Calculated properties

| Formula | Space group | System | Theory | Result |
|---|---|---|---|---|
| Cu2MgO3(100) surface | Pmmn | Cu2MgO3-terminated, with Cu2MgO3 beneath | DFT-r2SCAN | local magnetic moment of the topmost Cu atoms 0.49 Bohr magnetons |
| hexagonal dipotassium hexafluoromanganate(10-10) surface | - | terminated by a half layer of K, with F beneath | r2SCAN+U | local magnetic moment of the topmost Mn atoms 2.48 Bohr magnetons |
| Na2CuP2O7(001) surface | C2/c | terminated by a half layer of CuO2, with O beneath | DFT-r2SCAN | local magnetic moment of the topmost Cu atoms 0.65 Bohr magnetons |
| C8H16Mn3N6O16(110) surface | P-1 | terminated by a half layer of H, with a half layer of H and OH beneath | r2SCAN+U+rVV10 | local magnetic moment of the topmost Mn atoms 4.24 Bohr magnetons |
| vanadium(IV) oxide(010) surface | Pca2_1 | O-terminated, with V, O and O beneath | r2SCAN+U | local magnetic moment of the topmost V atoms 0.76 Bohr magnetons |
| BaGdO2(0001) surface | R-3m | terminated by a half layer of Ba, with O beneath | DFT-r2SCAN | local magnetic moment of the topmost Gd atoms 6.88 Bohr magnetons |
| kagome iron monostannide(10-10) surface | - | terminated by a half layer of FeSn, with Sn beneath | DFT-r2SCAN | local magnetic moment of the topmost Fe atoms 2.71 Bohr magnetons |
| CuMg2(PO4)2 | P-1 | (010) surface, ending in half a plane of Cu over O | DFT-r2SCAN | local magnetic moment of the topmost Cu atoms 0.62 Bohr magnetons |
| In2VO5(100) surface | Pna2_1 | O-terminated, with In, O, O and InV beneath | r2SCAN+U | local magnetic moment of the topmost V atoms 0.76 Bohr magnetons |
| Gd5Ru2O12 | C2/m | (11-2) surface, ending in O over RuO4 | DFT-r2SCAN | local magnetic moment of the topmost Ru atoms 1.31 Bohr magnetons; local magnetic moment of the topmost Gd atoms 6.83 Bohr magnetons |
| Ni3Mo2O8(SeO3) | P-1 | (100) facet, O-terminated, with Ni, O, O and MoO beneath | r2SCAN+U | local magnetic moment of the topmost Ni atoms 1.63 Bohr magnetons |
| Co2Ga2Sn(10-10) surface | P-3m1 | terminated by a half layer of Sn, with CoGa beneath | DFT-r2SCAN | local magnetic moment of the topmost Co atoms 1.44 Bohr magnetons |
| CuAlO(AsO4) | P21/c | (100) surface, ending in Cu over O | DFT-r2SCAN | local magnetic moment of the topmost Cu atoms 0.66 Bohr magnetons |
| iron monoboride(001) surface | Cmcm | FeB-terminated, with FeB beneath | DFT-r2SCAN | local magnetic moment of the topmost Fe atoms 2.07 Bohr magnetons |
| KU2Se6(011) surface | Immm | terminated by a half layer of K, with Se beneath | r2SCAN+rVV10 | local magnetic moment of the topmost U atoms 1.75 Bohr magnetons |
| Fe3Rh4Zn | R-3m | (11-20) surface, ending in Fe3Rh4Zn over Fe3Rh4Zn | DFT-r2SCAN | local magnetic moment of the topmost Rh atoms 0.86 Bohr magnetons; local magnetic moment of the topmost Fe atoms 3.45 Bohr magnetons |